DFT results

HfVB$_{4}$ in P6/mmm / PBEsol with the coupling to phonons / electronic heat capacity coefficient γ$_{el}$: 5.70 mJ/(mol K²)
Li$_{2}$ScTiB$_{6}$ in P-6m2 / PBEsol with the coupling to phonons / electronic heat capacity coefficient γ$_{el}$: 8.39 mJ/(mol K²)
TiNb$_{5}$C$_{5}$ in C2/m / PBEsol with the coupling to phonons / electronic heat capacity coefficient γ$_{el}$: 12.12 mJ/(mol K²)
Zr$_{3}$NbC$_{4}$ in R-3m / PBEsol with the coupling to phonons / electronic heat capacity coefficient γ$_{el}$: 7.89 mJ/(mol K²)
Zr3TiN4 in I4/mmm / PBEsol with the coupling to phonons / electronic heat capacity coefficient γ$_{el}$: 13.04 mJ/(mol K²)